Crystal & Symmetry & observed & Theory & Result \\
\hline
Cr$_2$NiIr & Pmm2, No. 25 & - & r²SCAN & E_above_hull 39 meV atom⁻¹; energy of cohesion 4.77 eV/atom; total DOS at the Fermi energy 0.96 per eV per atom; bare linear specific-heat coefficient γ$_b$ 9.08 mJ/(mol K²); density 11.47 g/cc; SOC-corrected formation energy -0.087 eV/atom \\
Ba$_2$In$_7$Ge & P$\bar{4}$m2, No. 115 & - & r²SCAN & E_above_hull 24 meV atom⁻¹; energy of cohesion 2.95 eV/atom; total DOS at the Fermi energy 0.26 per eV per atom; bare linear specific-heat coefficient γ$_b$ 6.1 mJ/(mol K²); density 6.44 g/cc \\
Sc6Ir5Ge & Immm & - & r²SCAN & E_above_hull 66 meV atom⁻¹; energy of cohesion 6.33 eV/atom; total DOS at the Fermi energy 0.27 per eV per atom; bare linear specific-heat coefficient γ$_b$ 7.7 mJ/(mol K²); density 10.65 g/cc; SOC-corrected formation energy -1.005 eV/atom \\
BaZr$_5$N$_7$ & Cmcm, No. 63 & - & r²SCAN & E_above_hull 6 meV atom⁻¹; energy of cohesion 6.67 eV/atom; total DOS at the Fermi energy 0.15 per eV per atom; bare linear specific-heat coefficient γ$_b$ 4.5 mJ/(mol K²); density 6.47 g/cc \\
tetragonal As$_{2}$FeRuSr & I-4m2, No. 119 & - & r²SCAN & E_above_hull 59 meV atom⁻¹; energy of cohesion 4.35 eV/atom; total DOS at the Fermi energy 0.20 per eV per atom; bare linear specific-heat coefficient γ$_b$ 2.35 mJ/(mol K²); density 6.63 g/cc \\
La$_2$Ni$_2$Al & Cmmm, No. 65 & - & r²SCAN & E_above_hull 64 meV atom⁻¹; energy of cohesion 4.51 eV/atom; total DOS at the Fermi energy 0.63 per eV per atom; bare linear specific-heat coefficient γ$_b$ 7.45 mJ/(mol K²); density 6.44 g/cc \\
La2TaS6 & P21/c & - & r²SCAN & E_above_hull 78 meV atom⁻¹; energy of cohesion 5.48 eV/atom; total DOS at the Fermi energy 0.48 per eV per atom; bare linear specific-heat coefficient γ$_b$ 10.17 mJ/(mol K²); density 5.13 g/cc; SOC-corrected formation energy -1.756 eV/atom \\
Cs$_4$K$_3$BaCl$_8$ & R$\bar{3}$m, No. 166 & - & r2SCAN+rVV10 & E_above_hull 68 meV atom⁻¹; energy of cohesion 3.41 eV/atom; total DOS at the Fermi energy 0.33 per eV per atom; bare linear specific-heat coefficient γ$_b$ 12.3 mJ/(mol K²); density 3.10 g/cc \\
ThOs$_2$B$_2$ & Fddd, No. 70 & - & r²SCAN & E_above_hull 0.0 meV atom⁻¹; energy of cohesion 7.49 eV/atom; total DOS at the Fermi energy 0.27 per eV per atom; bare linear specific-heat coefficient γ$_b$ 3.20 mJ/(mol K²); density 13.89 g/cc; SOC-corrected formation energy -0.567 eV/atom \\
CaNi$_5$ & P6/mmm, No. 191 & density 6.5 g/cm³ & r²SCAN & E_above_hull 1 meV atom⁻¹; energy of cohesion 4.30 eV/atom; total DOS at the Fermi energy 0.87 per eV per atom; bare linear specific-heat coefficient γ$_b$ 12.30 mJ/(mol K²); density 6.90 g/cc \\
LaCu$_2$Ge$_2$ & P4/nmm, No. 129 & - & r²SCAN & E_above_hull 35 meV atom⁻¹; energy of cohesion 4.46 eV/atom; total DOS at the Fermi energy 0.36 per eV per atom; bare linear specific-heat coefficient γ$_b$ 4.25 mJ/(mol K²); density 7.54 g/cc \\
Y$_3$Ag$_2$Sn & Cmmm, No. 65 & - & r²SCAN & E_above_hull 91 meV atom⁻¹; energy of cohesion 4.03 eV/atom; total DOS at the Fermi energy 0.79 per eV per atom; bare linear specific-heat coefficient γ$_b$ 11.10 mJ/(mol K²); density 6.68 g/cc; SOC-corrected formation energy -0.473 eV/atom \\
TaMo$_6$ & C2/m, No. 12 & - & r²SCAN & E_above_hull 6 meV atom⁻¹; energy of cohesion 6.04 eV/atom; total DOS at the Fermi energy 0.47 per eV per atom; bare linear specific-heat coefficient γ$_b$ 7.77 mJ/(mol K²); density 11.27 g/cc; SOC-corrected formation energy -0.078 eV/atom \\
NiIr$_3$ & Cmmm, No. 65 & - & r²SCAN & E_above_hull 51 meV atom⁻¹; energy of cohesion 6.47 eV/atom; total DOS at the Fermi energy 0.92 per eV per atom; bare linear specific-heat coefficient γ$_b$ 8.64 mJ/(mol K²); density 19.42 g/cc; SOC-corrected formation energy 0.029 eV/atom \\
Ca$_2$PdZn & P4/mmm, No. 123 & - & r²SCAN & E_above_hull 97 meV atom⁻¹; energy of cohesion 2.86 eV/atom; total DOS at the Fermi energy 0.63 per eV per atom; bare linear specific-heat coefficient γ$_b$ 5.96 mJ/(mol K²); density 4.59 g/cc \\
Ca$_3$La$_2$Ag$_4$ & P$\bar{3}$m1, No. 164 & - & r²SCAN & E_above_hull 77 meV atom⁻¹; energy of cohesion 3.04 eV/atom; total DOS at the Fermi energy 0.73 per eV per atom; bare linear specific-heat coefficient γ$_b$ 15.57 mJ/(mol K²); density 5.50 g/cc \\